Calculated properties

According to r2SCAN+rVV10, Ba₂LaMnSe₅ (Cmc2₁, no. 36) has a highest spin moment in any atom-centred sphere of 3.82 μB and an energy of the lowest competing magnetic order relative to the lowest altermagnetic order of -21 meV per magnetic atom.
At the r2SCAN with HSE06 band edges level, the fluorine self-interstitial (Fᵢ) in IrF₃ (iridium(III) fluoride) (R-3c, no. 167) shows a no. of unpaired electrons for defect charge +1 of 0.00, a no. of unpaired electrons for defect charge 0 of 1 and a no. of unpaired electrons for defect charge -1 of 0.00.